{"compound": "Al2 Ru1", "space_group": "#70", "method": "DFT-r2SCAN", "formation energy per atom [eV atom⁻¹]": -0.8}
{"compound": "rutile hafnium oxide", "method": "DFT-r2SCAN", "formation energy per atom [eV atom⁻¹]": -3.9, "experimental value": "HfO2 (phase not stated): formation enthalpy = -1140 kJ/mol (298 K)"}
{"compound": "Mg1 O16 Sb2 Ti5", "space_group": "#65", "method": "DFT-r2SCAN", "formation energy per atom [eV atom⁻¹]": -2.8}
{"compound": "Mn5 O12 Ti3", "space_group": "#1", "method": "r²SCAN+U", "formation energy per atom [eV atom⁻¹]": -2.6}
{"compound": "Na1 P4 Zr3", "space_group": "#166", "method": "DFT-r2SCAN", "formation energy per atom [eV atom⁻¹]": -1.3}
{"compound": "Cr6 In1 O24 Rb2 Tl3", "space_group": "#147", "method": "r²SCAN+rVV10", "formation energy per atom [eV atom⁻¹]": -1.7}
{"compound": "Cu1 O2 Zn1", "space_group": "#122", "method": "DFT-PBEsol", "formation energy per atom [eV atom⁻¹]": -0.9}
{"compound": "Be1 S2 Se1 Zn2", "space_group": "#156", "method": "DFT-PBEsol", "formation energy per atom [eV atom⁻¹]": -0.8}
{"compound": "O16 Ra8 Sn3 Ti1", "space_group": "#71", "system": "non-spin-polarized", "method": "DFT-r2SCAN", "formation energy per atom [eV atom⁻¹]": -2.7}
{"compound": "Ag1 As1 Cl6 Na2", "space_group": "#146", "method": "r²SCAN+rVV10", "formation energy per atom [eV atom⁻¹]": -1.3}
{"compound": "potassium sulfide", "space_group": "#194", "method": "HSEsol", "formation energy per atom [eV atom⁻¹]": -1.1, "experimental value": "K2S (Fm-3m): formation enthalpy = -91 kcal/mol (298 K)"}
{"compound": "Be1 Si1 Ti1", "space_group": "#194", "method": "DFT-r2SCAN", "formation energy per atom [eV atom⁻¹]": -0.6}